Computed values

We ran r²SCAN on CuAgF3 in #194 and found that its magnetic moment is 0.00 μ_B/atom.
We ran PBEsol on CuAg2BaF8 in #82 and found that its magnetic moment is 0.07 μ_B/atom.
When Be4SiN4 in #8 is calculated with r²SCAN, the magnetic moment is 0.00 μ_B/atom.
When BaFe2P4O14 in #15 is calculated with r2SCAN+U, the magnetic moment is 0.00 μ_B/atom.
When Nb2Ta2C3S2 in #160 is calculated with r2SCAN+D4, the magnetic moment is 0.00 μ_B/atom.
When Hf2Zr7Rh2 in C2/m is calculated with r²SCAN, the magnetic moment is 0.01 μ_B/atom.
When YB4 in P4/mbm is calculated with r²SCAN, the magnetic moment is 0.00 μ_B/atom.
When LaPN2 in C2/c is calculated with r²SCAN, the magnetic moment is 0.00 μ_B/atom.
We ran r²SCAN on Ru2BaSb2 in #139 and found that its magnetic moment is 0.00 μ_B/atom.
When CuSiF6·4H2O in P21/c is calculated with r2SCAN+rVV10, the magnetic moment is 0.05 μ_B/atom.
When LiPtSb in P63/mmc is calculated with r²SCAN, the magnetic moment is 0.00 μ_B/atom.
When ScRh2Ga9 in I4/m is calculated with r²SCAN, the magnetic moment is 0.00 μ_B/atom.
When CrTiSi in #189 is calculated with r²SCAN, the magnetic moment is 0.43 μ_B/atom.
When Ir4RhCr3 in #139 is calculated with r²SCAN, the magnetic moment is 0.00 μ_B/atom.
When V16Ti7CoO32 in #121 is calculated with r2SCAN+U (remark: the magnetic order is undecided), the magnetic moment is 0.05 μ_B/atom.
When Tl2VF6 in Fm-3m (-0.8% uniaxial strain along [111]) is calculated with r²SCAN, the magnetic moment is 0.11 μ_B/atom.